DFT results

Rb2MgCl2I2 in I4/mmm | r2SCAN | cell volume V 477.8 Å³ | number of formula units Z 2 | volume per atom 34.13 Å³
Lu3MgO in #47 | r2SCAN | cell volume V 106.3 Å³ | number of formula units Z 1